First-principles data

Y6Cu2Zn (Immm, orthorhombic) by r2SCAN => plasma frequency 1.76 eV, root mean square (RMS) electron velocity on the Fermi surface 1.94 ×10⁵ m/s, resistivity–mean free path product (ρλ) 33.1 ×10⁻¹⁶ Ω m², lowest free-carrier plasma energy 1.56 eV, maximum plasma energy ħω_p 2.04 eV, figure of merit ρλ along the optimal transport axis 24.8 ×10⁻¹⁶ Ω m²
Mn3SnO8 (P6_3mc, hexagonal) by r²SCAN+U and HSE06 => electronic contribution to the dielectric constant 5.63, ionic permittivity 7.32, refractive index (RI) 2.37, birefringence magnitude 0.437, reflectance R (hν < Eg) 0.166, electronic dipole polarizability 19.1 Å³ per formula unit
Ni8BP2 (C2/m, monoclinic) by r2SCAN => bulk modulus B 223 GPa
alpha-boron oxide, uniaxially strained by -3% along [0001] by r2SCAN => strain energy Es 2.298 meV atom⁻¹, stress along the uniaxial loading direction (positive for tension) -2.156 GPa